At the r²SCAN+rVV10 level, TiPb9O11 (P4) shows a mean Bader charge (Pb) of 1.25 e, a mean Bader charge (Ti) of 2.24 e and a mean Bader charge (O) of -1.23 e. According to DFT-r2SCAN, ordered Ta0.5Nb0.5Mo (P4/mmm) has a mean Bader charge (Ta) of 0.51 e, a mean Bader charge (Nb) of 0.62 e and a mean Bader charge (Mo) of -0.56 e. At the DFT-r2SCAN level, Ru2RhGa3 (P4/mmm) shows a mean Bader charge (Ru) of -0.59 e, a mean Bader charge (Rh) of -0.65 e and a mean Bader charge (Ga) of 0.61 e. According to DFT-r2SCAN, Au11Mn3 (C2/m) has a mean Bader charge (Mn) of 1.08 e and a mean Bader charge (Au) of -0.30 e. According to DFT-r2SCAN, La2Cu5Au5 (Pmmm) has a mean Bader charge (La) of 1.67 e, a mean Bader charge (Cu) of 0.04 e and a mean Bader charge (Au) of -0.70 e. At the DFT-r2SCAN level, SrIrP (P213) shows a mean Bader charge (Sr) of 1.40 e, a mean Bader charge (Ir) of -0.94 e and a mean Bader charge (P) of -0.46 e. According to DFT-r2SCAN, TiVGeC (P-3m1) has a mean Bader charge (Ti) of 1.52 e, a mean Bader charge (V) of 1.28 e, a mean Bader charge (Ge) of -0.90 e and a mean Bader charge (C) of -1.91 e. At the DFT-r2SCAN level, Ti5CoSn3 (P63/mcm) shows a mean Bader charge (Ti) of 1.11 e, a mean Bader charge (Co) of -1.20 e and a mean Bader charge (Sn) of -1.44 e.